DFT results

r2SCAN predicts that InAuZr6 (Pm-3) has a unit cell volume of 172.4 Å³ and a number of formula units Z of 1.